With HSE06, we obtain for ZnMgSrF6 (P312) a unit cell volume of 127.0 Å³ and a number of formula units Z of 1.
Calculations on Al3In2P2As3 (R3m) with PBEsol yield a conventional cell volume (hexagonal axes) of 714.8 Å³ and a number of formula units Z of 3.
Calculations on In2CuAsTe2 (I-4m2) with LDA+SOC yield a unit-cell volume (12 atoms) of 338.9 Å³.
With r²SCAN+D4, we obtain for Hg3Se2Br2 (C2/m) a cell volume of 1647 Å³ and a number of atoms in the cell of 56.